According to r²SCAN+rVV10, TaWS4 in Cmm2 has an electric field gradient V$_{zz}$ at Ta of -14.5 ×10²¹ V/m², a η of the EFG at Ta of 0.14, a magnitude of the Ta quadrupole coupling constant of 1111 MHz, a highest Ta NQR frequency of 238 MHz, an electric field gradient V$_{zz}$ at W of -15.9 ×10²¹ V/m² and a η of the EFG at W of 0.14.
At the r²SCAN+rVV10 level, Br1 Dy1 H1 I1 in R3m shows an ab-plane effective electron mass of 1.3 mₑ and an effective mass of electrons along the crystallographic c axis of 0.61 mₑ.
According to r²SCAN, Hf1 Ir5 Ti4 in P4/mmm has an elastic stiffness C11 of 394 GPa, an elastic stiffness C12 of 141 GPa, an elastic stiffness C13 of 176 GPa, an elastic stiffness C33 of 378 GPa, an elastic stiffness C44 of 81.0 GPa and an elastic stiffness C66 of 71.5 GPa.
At the r²SCAN+rVV10 level, Fe4 Ir1 in I4/m shows a largest site-resolved magnetic moment of 2.93 μB, a magnetization of 2.26 T, a magnitude of the spin polarization at the Fermi level of 12 % and a FM stabilisation energy against the most favourable competing order of 216 meV per magnetic atom.